Computed values

Within r2SCAN meta-GGA, FePd$_{5}$Cu$_{4}$ in P4/mmm, #123 is found to have an unscreened intraband plasma energy of 4.93 eV, a −ε$_{1}$/ε$_{2}$ at 633 nm of 0.54, a solar absorptance α$_{s}$ (opaque) of 35 %, a T$_{lum}$ (film thickness 10 nm) of 24 %, a hyperbolic window width of 0.00 eV and an avg. Im ε$_{inter}$ for λ from 800 to 2500 nm of 40.
Within r2SCAN meta-GGA, V4CrMn5 in P4/mmm is found to have an unscreened intraband plasma energy of 4.33 eV, a lowest plasmon energy of 15.47 eV, a solar absorptance α$_{s}$ (opaque) of 47 %, a T$_{lum}$ (film thickness 10 nm) of 27 %, a hyperbolic window width of 0.00 eV and an avg. Im ε$_{inter}$ for λ from 800 to 2500 nm of 20.
Within r2SCAN meta-GGA, ScCuP$_{2}$ in P4/nmm, #129 is found to have an unscreened intraband plasma energy of 5.12 eV, a smallest principal Drude plasma energy ħω_p of 1.55 eV, a lowest plasmon energy of 18.55 eV, a solar absorptance α$_{s}$ (opaque) of 45 %, a T$_{lum}$ (film thickness 10 nm) of 29 % and a hyperbolic window width of 0.60 eV.
Within r2SCAN meta-GGA, AgMo$_{6}$Se$_{8}$ in R-3, #148 is found to have an unscreened intraband plasma energy of 1.47 eV, a smallest principal Drude plasma energy ħω_p of 1.41 eV, a lowest plasmon energy of 21.61 eV, a solar absorptance α$_{s}$ (opaque) of 61 %, a T$_{lum}$ (film thickness 10 nm) of 31 % and a hyperbolic window width of 0.00 eV.
Within r2SCAN meta-GGA, Y$_{4}$Ni$_{3}$Au in Pmm2, #25 is found to have an unscreened intraband plasma energy of 3.99 eV, a smallest principal Drude plasma energy ħω_p of 2.47 eV, a lowest plasmon energy of 12.39 eV, a −ε$_{1}$/ε$_{2}$ at 633 nm of 0.19, a solar absorptance α$_{s}$ (opaque) of 39 % and a T$_{lum}$ (film thickness 10 nm) of 27 %.
Y5SbSe5 in C2/m was studied in r2SCAN+rVV10, where its unscreened intraband plasma energy equals 3.62 eV, its smallest principal Drude plasma energy ħω_p equals 3.11 eV, its lowest plasmon energy equals 1.49 eV, its width of the transparency window above the plasmon equals 0.54 eV, its solar absorptance α$_{s}$ (opaque) equals 64 % and its T$_{lum}$ (film thickness 10 nm) equals 78 %.
Within r2SCAN meta-GGA, La$_{3}$Ru$_{2}$Zn in P4/mmm, #123 is found to have an unscreened intraband plasma energy of 4.32 eV, a smallest principal Drude plasma energy ħω_p of 3.15 eV, a lowest plasmon energy of 11.01 eV, a solar absorptance α$_{s}$ (opaque) of 41 %, a T$_{lum}$ (film thickness 10 nm) of 20 % and a hyperbolic window width of 0.00 eV.
Pt$_{2}$Ge$_{3}$ in R-3c, #167 was studied in r2SCAN meta-GGA, where its unscreened intraband plasma energy equals 3.33 eV, its smallest principal Drude plasma energy ħω_p equals 3.03 eV, its lowest plasmon energy equals 17.55 eV, its solar absorptance α$_{s}$ (opaque) equals 41 %, its T$_{lum}$ (film thickness 10 nm) equals 21 % and its hyperbolic window width equals 0.00 eV.
Ca$_{2}$AgZn$_{6}$ in Fm-3m, #225 was studied in r2SCAN meta-GGA, where its unscreened intraband plasma energy equals 5.05 eV, its lowest plasmon energy equals 11.08 eV, its −ε$_{1}$/ε$_{2}$ at 633 nm equals 2.1, its solar absorptance α$_{s}$ (opaque) equals 19 %, its T$_{lum}$ (film thickness 10 nm) equals 35 % and its avg. Im ε$_{inter}$ for λ from 800 to 2500 nm equals 64.
MgTi$_{2}$Pt$_{4}$Zn in R-3m, #166 was studied in r2SCAN meta-GGA, where its unscreened intraband plasma energy equals 5.17 eV, its lowest plasmon energy equals 11.79 eV, its −ε$_{1}$/ε$_{2}$ at 633 nm equals 0.08, its solar absorptance α$_{s}$ (opaque) equals 41 %, its T$_{lum}$ (film thickness 10 nm) equals 34 % and its hyperbolic window width equals 0.00 eV.
Within r2SCAN meta-GGA, MoRhP$_{2}$ in P6$_{3}$/mmc, #194 is found to have an unscreened intraband plasma energy of 4.25 eV, a smallest principal Drude plasma energy ħω_p of 4.09 eV, a lowest plasmon energy of 21.65 eV, an interband absorption onset energy of 0.73 eV, a solar absorptance α$_{s}$ (opaque) of 48 % and a T$_{lum}$ (film thickness 10 nm) of 19 %.
K$_{3}$Mn$_{4}$F$_{12}$ in Im-3m, #229 was studied in r2SCAN+U, where its unscreened intraband plasma energy equals 1.82 eV, its lowest plasmon energy equals 1.38 eV, its width of the transparency window above the plasmon equals 6.87 eV, its solar absorptance α$_{s}$ (opaque) equals 76 %, its T$_{lum}$ (film thickness 10 nm) equals 100 % and its avg. Im ε$_{inter}$ for λ from 800 to 2500 nm equals 0.56.